Compound  Space group  Theory  Result
Mo4W5Ta3  C2/m  r²SCAN  volume of the unit cell (24 atoms) 389.8 Å³
Ca2LiNS  P4/mmm  WC  volume of the unit cell 86.84 Å³; number of formula units Z 1
zinc blende titanium monocarbide  -  AM05  volume of the unit cell 102.8 Å³; number of atoms in the cell 8
WHfSi  Pnma  PET-OMAD-S (machine-learned potential)  volume of the unit cell 194.8 Å³; number of atoms in the cell 12